{"formula": "Ti₆N₅", "sg": "C2/m, No. 12", "xc": "r2SCAN", "plasma frequency [eV]": 3.37, "rms Fermi velocity [×10⁵ m/s]": 3.12, "resistivity times mean free path [×10⁻¹⁶ Ω m²]": 14.8, "lowest plasma frequency [eV]": 3.12, "highest plasma frequency [eV]": 3.50, "resistivity times mean free path along best axis [×10⁻¹⁶ Ω m²]": 13.8}
{"formula": "Ca₂AgGa₁₂", "sg": "P4/nbm, No. 125", "xc": "r2SCAN", "plasma frequency [eV]": 4.68, "rms Fermi velocity [×10⁵ m/s]": 8.67, "resistivity times mean free path [×10⁻¹⁶ Ω m²]": 21.2, "lowest plasma frequency [eV]": 2.25, "highest plasma frequency [eV]": 5.51, "resistivity times mean free path along best axis [×10⁻¹⁶ Ω m²]": 15.5}